Calculated properties

rhombohedral IrCuAl4 [R-3m, rhombohedral]; MS0; density of states within about 0.2 eV of the Fermi energy: 0.324 states/eV per atom
trigonal ordered Cd0.125Hg0.375Zn0.5Te [P3m1, trigonal]; PBEsol; stiffness matrix element C44: 15.40 GPa; Hill-averaged Poisson ratio: 0.328; polycrystalline longitudinal sound velocity: 3.196 km/s; transverse elastic wave velocity in the polycrystal: 1.617 km/s; Debye temperature Θ_D from the average sound velocity: 171.7 K
monoclinic Sr2InOsO6 [P21/c, monoclinic]; r2SCAN and HSE06; largest ω_LO among the polar modes: 739 cm^-1
tetragonal Na2Mn2OSe2 [I4/mmm, tetragonal]; HSE06; calculated lowest direct bandgap: 3.13 eV